We ran LDA on Nb6PdSn intermetallic (Pm-3, cubic) and found that its magnetic moment per atom is 0.00 μB/atom.
When magnesium platinum oxide (MgPtO3) (R3c, rhombohedral) is calculated with r2SCAN, the magnetic moment per atom is 0.00 μB/atom.
We ran r²SCAN+U on SrMn(PO4)2 (C2/c, monoclinic) and found that its magnetic moment per atom is 0.00 μB/atom.
We ran r2SCAN on lutetium hafnium oxide (Lu2Hf4O11) (Cm, monoclinic) and found that its magnetic moment per atom is 0.00 μB/atom.
When Ba2HfSiO6 (Fm-3m, cubic) is calculated with HSE06, the magnetic moment per atom is 0.00 μB/atom.
When K3W4O13 (I4/mmm) is calculated with r2SCAN, the magnetic moment per atom is 0.00 μB/atom.
When Ba4O3(O2) (Pm, monoclinic) is calculated with r2SCAN, the magnetic moment per atom is 0.00 μB/atom.
We ran r2SCAN on KSrSb2O6 (P4/mmm) and found that its magnetic moment per atom is 0.00 μB/atom.
We ran HSE06 on Ruddlesden-Popper Ba2SnO4 (I4/mmm, tetragonal) and found that its magnetic moment per atom is 0.00 μB/atom.
We ran PBE on Ti2Ta (P-3m1) and found that its magnetic moment per atom is 0.00 μB/atom.
We ran r2SCAN on HfMoSi (P4/nmm) and found that its magnetic moment per atom is 0.00 μB/atom.
We ran PBE on Li2CaSiO4 (I-42m) and found that its magnetic moment per atom is 0.00 μB/atom.
We ran r2SCAN on ordered Cd0.2Zn0.8Se (I-4m2, tetragonal) and found that its magnetic moment per atom is 0.00 μB/atom.
We ran PBEsol on zircon-type ScVO4 and found that its magnetic moment per atom is 0.00 μB/atom.
When Sc2SiH2 (P-3m1, trigonal) is calculated with r2SCAN, the magnetic moment per atom is 0.00 μB/atom.
We ran r2SCAN on CrRu2Os2 (P63/mmc) and found that its magnetic moment per atom is 0.00 μB/atom.
We ran r²SCAN+rVV10 on NaCl-type SnSb and found that its magnetic moment per atom is 0.00 μB/atom.
We ran r²SCAN+rVV10 on La2Cr2N3F3 (Pmc2_1, orthorhombic) and found that its magnetic moment per atom is 0.00 μB/atom.
When cesium chromium sulfide (CsCrS2) (P-1, triclinic) is calculated with r2SCAN, the magnetic moment per atom is 0.00 μB/atom.
When Y2PI2 (R-3m, rhombohedral) is calculated with rev-vdW-DF2, the magnetic moment per atom is 0.00 μB/atom.
When Mg2VMoO6 (R3) is calculated with r2SCAN, the magnetic moment per atom is 0.00 μB/atom.
When zabuyelite (Li2CO3) (C2/c, monoclinic) is calculated with r2SCAN, the magnetic moment per atom is 0.00 μB/atom.
When cesium bismuth fluoride (CsBi4F13) (I-4, tetragonal) is calculated with r2SCAN, the magnetic moment per atom is 0.00 μB/atom.
When BaAgAs (P63/mmc) is calculated with HSE06, the magnetic moment per atom is 0.00 μB/atom.
When tantalum vanadium carbide (TaVC2) (P-6m2, hexagonal) (on the lattice of TaNbC2) is calculated with LDA, the magnetic moment per atom is 0.00 μB/atom.
When EuRh2 intermetallic (Fd-3m, cubic) is calculated with r2SCAN, the magnetic moment per atom is 2.11 μB/atom.
When potassium silver selenide (KAgSe) (P6_3/mmc, hexagonal) is calculated with r2SCAN, the magnetic moment per atom is 0.00 μB/atom.
We ran r2SCAN on ScTaFeCo intermetallic (P4mm, tetragonal) and found that its magnetic moment per atom is 0.29 μB/atom.
When lanthanum scandium oxide (LaSc3O6) (P6_3/m, hexagonal) is calculated with r2SCAN, the magnetic moment per atom is 0.00 μB/atom.
When Ca2NH (Fd-3m) is calculated with PBE, the magnetic moment per atom is 0.00 μB/atom.
We ran r2SCAN on ScZrOs2 (Fm-3m) and found that its magnetic moment per atom is 0.00 μB/atom.
We ran r²SCAN+rVV10 on potassium mercury oxide (K2HgO2) (I4/mmm, tetragonal) and found that its magnetic moment per atom is 0.00 μB/atom.